## Cu2HgSiTe2Se2 in C2, at 300 K
r²SCAN+rVV10 results
frequency at 50% cumulative lattice thermal conductivity for 100 nm grains: 38 1/cm
frequency at 90% cumulative lattice thermal conductivity for 100 nm grains: 97 1/cm

## Cd$_{2}$ZnSe$_{2}$S in Cmc2$_{1}$, at 300 K
r²SCAN+rVV10 results
frequency at 50% cumulative lattice thermal conductivity for 100 nm grains: 38 1/cm
frequency at 90% cumulative lattice thermal conductivity for 100 nm grains: 101 1/cm

## MoSeS in P-6m2, at 600 K
r²SCAN+rVV10 results
frequency at 50% cumulative lattice thermal conductivity for 100 nm grains: 105 1/cm
frequency at 90% cumulative lattice thermal conductivity for 100 nm grains: 167 1/cm

## VAs2O7 in P21, at 300 K
r²SCAN+U results
frequency at 50% cumulative lattice thermal conductivity for 100 nm grains: 68 1/cm
frequency at 90% cumulative lattice thermal conductivity for 100 nm grains: 268 1/cm

## NaCe$_{3}$GeS$_{7}$ in P6$_{3}$, at 300 K
r2SCAN results
frequency at 50% cumulative lattice thermal conductivity for 100 nm grains: 44 1/cm
frequency at 90% cumulative lattice thermal conductivity for 100 nm grains: 125 1/cm

## CuNb$_{2}$O$_{6}$ in P$\bar{1}$, at 600 K
r2SCAN results
frequency at 50% cumulative lattice thermal conductivity for 100 nm grains: 97 1/cm
frequency at 90% cumulative lattice thermal conductivity for 100 nm grains: 412 1/cm

## stannite Cu$_{2}$BeSnS$_{4}$, at 600 K
r2SCAN results
frequency at 50% cumulative lattice thermal conductivity for 100 nm grains: 50 1/cm
frequency at 90% cumulative lattice thermal conductivity for 100 nm grains: 86 1/cm

## Cs$_{2}$KAs in P6$_{3}$/mmc, at 300 K
r²SCAN+rVV10 results
frequency at 50% cumulative lattice thermal conductivity for 100 nm grains: 29 1/cm
frequency at 90% cumulative lattice thermal conductivity for 100 nm grains: 92 1/cm

## La$_{4}$YN$_{5}$ in I4, at 300 K
r2SCAN results
frequency at 50% cumulative lattice thermal conductivity for 100 nm grains: 84 1/cm
frequency at 90% cumulative lattice thermal conductivity for 100 nm grains: 297 1/cm

## AgMg$_{2}$InS$_{4}$ in Cm, at 300 K
r2SCAN results
frequency at 50% cumulative lattice thermal conductivity for 100 nm grains: 89 1/cm
frequency at 90% cumulative lattice thermal conductivity for 100 nm grains: 216 1/cm

## SrGe$_{2}$O$_{5}$ in Cmce, at 300 K
r2SCAN results
frequency at 50% cumulative lattice thermal conductivity for 100 nm grains: 111 1/cm
frequency at 90% cumulative lattice thermal conductivity for 100 nm grains: 401 1/cm

## PdSnF$_{6}$ in P$\bar{3}$1c, at 300 K
r2SCAN results
frequency at 50% cumulative lattice thermal conductivity for 100 nm grains: 55 1/cm
frequency at 90% cumulative lattice thermal conductivity for 100 nm grains: 140 1/cm